RuMn8 (I4/mmm) by DFT (r2SCAN) → absorption of a small sphere in water (400 to 700 nm) 11 μm²/μm³, absorption of a small sphere in water (700 to 1350 nm) 3.8 μm²/μm³
AlTi4MgN2 (P-6m2) by DFT (r2SCAN) → absorption of a small sphere in water (400 to 700 nm) 16 μm²/μm³, absorption of a small sphere in water (700 to 1350 nm) 6.3 μm²/μm³
MgLaSi (C2/m) by DFT (r2SCAN) → absorption of a small sphere in water (400 to 700 nm) 14 μm²/μm³, absorption of a small sphere in water (700 to 1350 nm) 4.6 μm²/μm³
V2CrRu (P4/mmm) by DFT (r2SCAN) → absorption of a small sphere in water (400 to 700 nm) 6.7 μm²/μm³, absorption of a small sphere in water (700 to 1350 nm) 3.6 μm²/μm³